First-principles data

With HSE06, we obtain for Fe2C [I4/mcm] (remark: another spin order may be lower) a total spin moment of 5.83 μB/formula unit.
With PBE+U, we obtain for FeCo3Cr2O8 [Cm] (remark: another spin order may be lower) a total spin moment of 0.99 μB/formula unit.
Calculations on Tl2NaSmCl6 [Fm-3m] with PBEsol (remark: another spin order may be lower) yield a magnetic moment of 5.0 μB/formula unit.
With r2SCAN, we obtain for Na3VO4 [Pmn21] a net magnetic moment of 0.01 μB per formula unit.